Computed values

## BaCu2Se2 (I4/mmm), -1.5% biaxial strain in the (001) plane, other dimensions held
DFT-PBEsol results
remark: doubtful: the gap is so narrow that the bands may be inverted
harmonic mean of the directional hole effective masses: 0.176 m_e

## NaLiBa2F6 (R-3)
DFT-r2SCAN results
calculated bandgap: 7.54 eV

## Ti4Fe5Co7 (P-43m)
DFT-r2SCAN results
net magnetization: 1.39 μB/atom

## NaMnAsPO7 (P1)
r2SCAN+U results
largest atomic magnetic moment: 3.36 μ_B
μ_0M: 0.00 T
energy advantage of parallel spin alignment over the best alternative arrangement: -2 meV per magnetic atom

## VO (Cm)
r2SCAN+U results
calculated bandgap: 1.88 eV

## MgTeO4 (Cmmm)
DFT-HSE06 results
calculated direct band gap: 2.77 eV

## A15 Cr3Ge
DFT-PBEsol results
D(E) averaged from about 0.2 eV below to about 0.2 eV above E_F: 0.747 states/eV per atom
G_H: 145.8 GPa
Hill-averaged Young's modulus: 367.2 GPa
C11: 477.7 GPa
C12: 143.4 GPa
C44: 133.0 GPa

## CsAcGeTe4 (P21)
DFT-r2SCAN results
calculated bandgap: 1.13 eV

## NaAl(TeO3)F2 (P21/c)
DFT-HSE06 results
calculated direct band gap: 5.05 eV

## Al2AsSb (P-4m2)
DFT-PBEsol results
remark: doubtful
average electronic part of the relative permittivity: 11.24
n_avg (long-wavelength limit, mean over directions): 3.352

## TeCl2F2 (P-421m)
r2SCAN+D4 results
V_zz(Cl): 28.67 10²¹ V/m²
asymmetry parameter of the electric field gradient at the chlorine site: 0.09
³⁵Cl NQR frequency: 28.35 MHz
³⁵Cl NQCC: 56.63 MHz

## CeBC3 (Pbam)
DFT-PBE results
net magnetization: 0.11 μB/atom